First-principles data

SnC [P6_3mc, #186]; optB88-vdW; unit cell volume (8 atoms): 134.4 Å³; volume per atom: 16.80 Å³
AlV2O4 [P2_1/m, #11]; r2SCAN; cell volume V: 285.6 Å³; number of formula units Z: 4
Fe5Co2Pd2Ni [Amm2, #38]; EAM (force field) (remark: doubtful: it relaxed to a cell whose proportions differ from the given one's by over 8%); unit-cell volume (20 atoms): 242.5 Å³
La4Rh7B4 [Cm, #8]; PBE; cell volume V: 530.1 Å³; number of formula units Z: 2
CsW2S6 [Fd-3m, #227]; PET-MAD-S 1.6 (machine-learned potential); unit-cell volume (72 atoms): 1944 Å³
La2Pt3Si [Pmm2]; N12; cell volume (6 atoms): 128.6 Å³
YZr2N3 [I4/mmm, #139]; r2SCAN; unit cell volume (12 atoms): 153.6 Å³
Fe6ZnGa [P4/mmm, #123]; r2SCAN; unit cell volume: 96.72 Å³; number of atoms in the cell: 8
Na2PdF4 [P2_1/c, #14]; PBEsol; conventional cell volume (14 atoms): 194.7 Å³
LuTe [P63/mmc]; MACE-MPA-0 (machine-learned potential); unit cell volume (Z = 4): 222.7 Å³
CuTaF8 [P2/c, #13]; r2SCAN+rVV10; unit cell volume (Z = 2): 252.8 Å³
Cd2HgSeTe2 [P3m1, #156]; SevenNet-0 (machine-learned potential); cell volume: 207.0 Å³; number of atoms in the cell: 6